Formula, Space group, Method, Crystal elongation from the Wulff construction, Wulff shape flatness, Percentage of total facet area from the dominant form in the equilibrium morphology [%], Weighted surface energy of the Wulff shape [J m-2], Formation energy at a particle size of 5 nm [eV per atom], Sphericity of the equilibrium crystal shape
V2C, No. 164, r²SCAN, 1, 1.044, 63, 2.82, -0.307, 0.90